r2SCAN meta-GGA gives Fe3Ni13 (space group P4/mmm) a unit cell volume of 172.2 Å³ and a number of atoms in the cell of 16. PET-OMAD-S (machine-learned potential) gives CSi13 (space group R3) a unit cell volume (hexagonal axes) of 764.3 Å³ and a number of atoms in the cell of 42. PET-MAD-S 1.6+D3(BJ) (machine-learned potential) predicts that thiophosphoryl fluoride (space group Pmn21) has a unit cell volume (10 atoms) of 178.3 Å³. MACE-MPA-0 (machine-learned potential) gives Pd8Li (space group I4/mmm) a unit cell volume (18 atoms) of 274.8 Å³. MACE-MPA-0 (machine-learned potential) predicts that CuGaSeTe (space group Cc) has a unit cell volume (Z = 4) of 406.7 Å³. r2SCAN+U+rVV10 gives Cu2AlCl6 (space group P-1) a unit cell volume (18 atoms) of 434.9 Å³. PET-OMat-S (machine-learned potential) gives InGaB4As6 (space group Cm) a unit cell volume (24 atoms) of 418.9 Å³ and a volume per atom of 17.45 Å³. GGA-PBEsol gives MnCuSb (space group F-43m) (remark: not the ground state) a unit cell volume (12 atoms) of 213.2 Å³. Stillinger-Weber (force field) gives HgZn2SSe2 (space group Cm) a unit cell volume (Z = 2) of 281.5 Å³. MACE-MPA-0 (machine-learned potential) gives Pb4Sn2S2Te3Se (space group Amm2) a unit cell volume of 758.7 Å³ and a number of formula units Z of 2. optB86b-vdW gives RhSiI (space group P4/nmm) a unit cell volume (Z = 2) of 166.1 Å³. rev-vdW-DF2 gives BaGaGe (space group P63/mmc) a unit cell volume (Z = 4) of 333.8 Å³. SG4 gives Cs2TiSe3 (space group Cmcm) a unit cell volume of 814.3 Å³ and a number of formula units Z of 4. HSEsol gives Cd24Be5GeSe30 (space group C2) a unit cell volume of 3082 Å³ and a number of formula units Z of 2. r2SCAN meta-GGA gives V3WMn8Al2Si2 (space group P4/mmm) a unit cell volume of 217.9 Å³ and a number of atoms in the cell of 16. rev-vdW-DF2 predicts that beryllium acetylide (space group P42/mnm) has a unit cell volume (6 atoms) of 56.85 Å³ and a volume per atom of 9.476 Å³. MACE-MPA-0 (machine-learned potential) predicts that cesium niobate (space group P4mm) has a unit cell volume (Z = 1) of 96.34 Å³. r2SCAN+rVV10 predicts that TaSCl3 (space group P2/c) has a unit cell volume of 483.4 Å³, a number of formula units Z of 4 and a volume per atom of 24.17 Å³. GGA-PBEsol gives rutile hafnium oxide (space group P42/mnm) a unit cell volume of 74.02 Å³, a number of formula units Z of 2 and a volume per atom of 12.34 Å³. r2SCAN meta-GGA predicts that DyMnCo4 (space group P63mc) has a unit cell volume (Z = 2) of 166.6 Å³. PBE+D3 gives LiNO3 (space group R-3c) a unit cell volume (hexagonal axes) of 293.3 Å³ and a number of atoms in the cell of 30. r2SCAN meta-GGA predicts that In4Br7 (space group R-3m) has a unit cell volume (hexagonal axes, Z = 6) of 2389 Å³. rMS-RPBEl predicts that Sr3RuFe2O9 (space group P4/mmm) (remark: doubtful) has a unit cell volume of 179.8 Å³ and a number of formula units Z of 1. GFN1-xTB (tight binding) predicts that InGaAlAs3 (space group Fdd2) has a unit cell volume (96 atoms) of 2257 Å³. PET-MAD-S 1.6 (machine-learned potential) gives HgSnNP (space group P3m1) a unit cell volume (Z = 1) of 84.26 Å³ and a volume per atom of 21.06 Å³. SevenNet-0+D3(BJ) (machine-learned potential) gives CdInAlO4 (space group R3m) a unit cell volume (hexagonal axes) of 262.3 Å³ and a number of atoms in the cell of 21. WC predicts that Mg2CdHgTe2Se2 (space group P1) has a unit cell volume of 246.0 Å³ and a number of formula units Z of 1. r2SCAN meta-GGA predicts that MgGa2SiN4 (space group I-42m) has a unit cell volume of 175.2 Å³ and a number of formula units Z of 2. PET-MAD-S 1.6 (machine-learned potential) gives Ta3Pb (space group I-42m) a unit cell volume of 640.4 Å³, a number of formula units Z of 8 and a volume per atom of 20.01 Å³. rMS-RPBEl predicts that rubidium tetrafluoromanganate(II) (space group I4/mmm) (remark: not the ground state) has a unit cell volume of 273.9 Å³ and a number of atoms in the cell of 14. r2SCAN meta-GGA predicts that Mg5HgS4Te2 (space group P3m1) has a unit cell volume of 318.7 Å³, a number of atoms in the cell of 12 and a volume per atom of 26.56 Å³. PET-MAD-S 1.6 (machine-learned potential) predicts that NbSn2 (space group I4/mmm) has a unit cell volume of 123.9 Å³ and a number of atoms in the cell of 6.